Formula & Symmetry & Case & Method & Result \\
\hline
BiThO3(IO3) & Pca2_1, No. 29 & - & r²SCAN+D4 & static permittivity 30.5 \\
InSbTe2 & R-3m & - & r²SCAN+rVV10 & density 6.51 g/cm³; energy above competing phases 88 meV/atom; cohesive energy 2.81 eV/atom; states at Fermi level 0.05 per eV per atom \\
Ca2FeWO6 & P-1, No. 2 & - & r²SCAN+U & energy of formation -2.62 eV per atom \\
Rb2SiF6 & Fm-3m, No. 225 & - & HSE06 & calculated band gap 9.59 eV \\
InAl2N2Sb & Imm2, No. 44 & - & MACE-MPA-0 (machine-learned potential) & volume 17.4 Å³ per atom \\
1T-HfSe2 & P-3m1 & sheet, 4 layers & CHGNet 0.3.0+D3(BJ) (machine-learned potential) & cleavage energy 0.46 J/m² \\
CaTh2N2F4 & I4/mmm & - & r2SCAN & density 7.33 g/cm³; energy above competing phases 15 meV/atom; cohesive energy 6.50 eV/atom \\
antifluorite Rb2O & - & - & r2SCAN & calculated Kane energy of the transition across the least direct gap 3.09 eV \\
CuO & P4_2/mmc, No. 131 & +1.2% uniaxial deformation along [001] & CHGNet 0.3.0 (machine-learned potential) & lowest optical phonon at the zone centre (negative if imaginary) 127.7 cm⁻¹ \\
LuY2H4 & Immm, No. 71 & - & r2SCAN & energy of formation -0.63 eV per atom \\
PH4Cl & P4/nmm & - & HSE06 & calculated least direct gap 5.81 eV \\
BaMnNiAs2 & P4/nmm, No. 129 & - & PBE & net moment 0.00 μB per atom \\
Cs3AgSn4 & Imm2, No. 44 & - & r2SCAN & density 4.53 g/cm³; energy above competing phases 29 meV/atom; cohesive energy 2.57 eV/atom \\
WAlC2 & P3m1, No. 156 & - & PBEsol & bulk modulus 190 GPa \\
Cs2KNiO4 & P2_1/m, No. 11 & - & r²SCAN+rVV10 & density 4.31 g/cm³; energy above competing phases 79 meV/atom; cohesive energy 3.57 eV/atom \\
CoCuO4 & Cmmm, No. 65 & - & revPBE & net moment 0.34 μB per atom \\